First-principles data

We ran anisotropic Eliashberg theory in PBEsol on orthorhombic In5Mg6Sr3 (Immm, No. 71) and found that its Tc obtained by solving the anisotropic Eliashberg equations is 0.6 K.